crystal  space group  method  result
Ca2CuO2F2  I4/mmm  r²SCAN  cell volume 173.6 Å³; number of atoms in the cell 14; volume per atom 12.40 Å³
Nb4Ta3Mo2  P-3m1  r2SCAN+SOC  cell volume (Z = 1) 156.5 Å³; volume per atom 17.38 Å³
ScAlN2  R3m  TPSS  cell volume (hexagonal axes) 151.2 Å³; number of formula units Z 3
NiAu2Zn  P4/mmm  HSE06  cell volume (4 atoms) 59.10 Å³; volume per atom 14.77 Å³
RbNa11Rh6F36  P3  r²SCAN  cell volume (Z = 1) 712.8 Å³
CoCu8  I4/mmm  EAM (force field)  cell volume (18 atoms) 211.5 Å³
ScZnSi  P-6m2  PET-OMat-S (machine-learned potential)  cell volume (3 atoms) 50.85 Å³
ordered Ta0.5Nb0.5P  Imm2  PBEsol  cell volume (8 atoms) 123.9 Å³
ordered Zr0.375Ti0.625Si  Pmm2  r²SCAN  cell volume (16 atoms) 256.5 Å³
Cd2Sn3S3Se2  R-3m  MACE-MPA-0 (machine-learned potential)  cell volume (hexagonal axes) 734.4 Å³; number of atoms in the cell 30
Sr3ZrOsO7  I4mm  PBEsol  cell volume (Z = 2) 331.3 Å³
Li2Zn3Al  R-3m  r2SCAN+D3(BJ)  cell volume (hexagonal axes, Z = 3) 277.0 Å³
Ca2Pd2CoNiP4  C222  HSE06  cell volume 313.5 Å³; number of atoms in the cell 20
Mg5PdAl  P4/mmm  BLYP  cell volume (Z = 1) 150.1 Å³; volume per atom 21.45 Å³
KBa3Sn3Cl13  P3  HSEsol  cell volume (Z = 1) 641.0 Å³
WPt12Sn3  P4/mmm  r²SCAN  cell volume (Z = 1) 257.6 Å³
CsMnSe2  I-4m2  r2SCAN+rVV10  cell volume (Z = 2) 237.5 Å³
Th2Zn  I4/mcm  LDA  cell volume (Z = 4) 300.4 Å³
KMgNiO6I  P312  PBEsol  cell volume (10 atoms) 150.2 Å³
HfZrSe10  Amm2  rVV10  cell volume 647.7 Å³; number of formula units Z 2
BaLaGaO4  P212121  r²SCAN  cell volume (Z = 4) 429.8 Å³
Hf2TiN4  Imma  r²SCAN  cell volume (Z = 4) 346.9 Å³; volume per atom 12.39 Å³
Ni2Ge3O8  C2/m  SOGGA  cell volume (26 atoms) 261.5 Å³
A15 Nb3Si  Pm-3n  PET-OMat-S (machine-learned potential)  cell volume 134.8 Å³; number of atoms in the cell 8